Crystal  Space group  Case  Functional  Remark  Result
AgInSnTe4  I-4  -  r2SCAN+rVV10  -  C11 40.9 GPa; C12 22.6 GPa; C13 23.9 GPa; C33 42.1 GPa; C44 20.7 GPa; C66 21.7 GPa
Zr-Ni-Ru compound Zr3NiRu2  No. 123  -  DFT-r2SCAN  -  cell volume per atom 17.0 Å3/atom
rubidium lanthanum vanadium oxide (RbLaV2O6)  No. 225  -  DFT-PBEsol  -  heat of formation -2.69 eV/atom
Ba(110) on BeO(10−10) (wurtzite structure)  -  -  r2SCAN+rVV10  this method failed a lab check: a work of adhesion's change between two substrates  interfacial cleavage energy 0.620 J/m²; work of adhesion W_ad (at most 2γ_metal) 0.619 J/m²; Young–Dupré contact angle 56.4 deg
terbium rhodium antimonide (TbRhSb)  No. 62  -  DFT-r2SCAN  -  shear modulus of elasticity 45 GPa; Young's modulus 120 GPa
Y-Ni-Ag compound Y12Ni6Ag  No. 204  -  DFT-r2SCAN  metallic, and in good metals electrons carry most of the heat  B/G 2.58; longitudinal sound velocity v_L 3.89 km/s; transverse elastic wave velocity v_t 1.97 km/s; average sound velocity 2.21 km/s; Debye temperature (Θ_D) 228 K; minimum lattice thermal conductivity 0.52 W/mK
C4H3AgN2O  No. 14  -  r2SCAN+rVV10  -  number of electrons in occupied 4d states per Ag atom 9.8; occupied Ag 4d band centre relative to the VBM -2.24 eV; number of electrons in occupied 2p states per C atom 2.4; occupied C 2p band centre relative to the VBM -5.86 eV; number of electrons in occupied 2p states per O atom 4.7; occupied O 2p band centre relative to the VBM -3.52 eV
ordered Hf0.5Zr0.5O2  No. 4  Sb_Zr defect  r2SCAN with HSE06 band edges  -  PL band width W(300 K) for hole capture by the -1 state 0.65 eV
mercury gallium selenide (HgGa2Se2)  No. 166  -  DFT-HSE06  -  heat of formation -0.54 eV/atom
calcium gallium molybdenum oxide (Ca2GaMoO6)  No. 14  -  r2SCAN+U  -  band gap pressure coefficient -4.9 meV/GPa; calculated band-gap deformation potential dE_g/d ln V 0.87 eV; calculated hydrostatic deformation potential of the lowest direct gap (dE/d ln V) 1.01 eV; logarithmic derivative of the magnetic moment with respect to volume 0.30; inverse volume compressibility 179 GPa
V-Mo-Ni compound V6Mo5Ni  No. 71  -  DFT-r2SCAN  -  energy width ΔE of the hyperbolic window 0.00 eV; ⟨ε_2^inter⟩ (800–2500 nm) 79
BeGeP2  No. 122  mobile electrons  HSE06 + SOC  -  peak relaxation-time-normalized power factor at room temperature with S at least 100 μV K⁻¹ in absolute value 6.1 ×10¹⁰ W/(m K² s); peak relaxation-time-normalized power factor at 600 K with S at least 100 μV K⁻¹ in absolute value 28 ×10¹⁰ W/(m K² s)
Co-Ni compound CoNi2  No. 71  (001) surface plane, 7.3 Å thick  HISS  doubtful: the cells may be in different spin or electronic states, so their differences needn't come from the stated change  average DOS within approximately ±0.2 eV of the Fermi level 0.287 states/eV per atom; spin polarization near E_F -20.81 %; largest on-site spin moment 2.227 Bohr magnetons
AlPS4  No. 112  P 2p, reference: CoP, in space group 62  DFT-r2SCAN  -  binding energy relative to the valence band maximum 131.21 eV; core-level binding energy shift 1.71 eV; initial-state contribution to the binding energy shift 0.35 eV; final-state screening contribution to the chemical shift 1.36 eV
KTlSnSe2  C2/m  -  r2SCAN+rVV10  -  energy above the convex hull 52 meV atom⁻¹; cohesive energy (E_coh) 3.15 eV/atom; volumetric mass density 5.28 g/cm^3; energy of formation including the spin-orbit interaction -0.700 eV/atom
Ca-Sc-Zr-Bi compound Ca2ScZrBi4  No. 10  -  r2SCAN+rVV10  -  number of electrons in occupied 3d states per Sc atom 1.7; mean energy of the filled scandium 3d states measured from the Fermi level -1.43 eV; number of electrons in occupied 4d states per Zr atom 2.8; mean energy of the filled zirconium 4d states measured from the Fermi level -1.91 eV; number of electrons in occupied 6s states per Bi atom 1.7; mean energy of the filled bismuth 6s states measured from the Fermi level -10.38 eV